Computed values

We ran PBEsol on orthorhombic Co2MoB4 (Immm, orthorhombic) and found that its unit cell volume (Z = 2) is 112.6 Å³.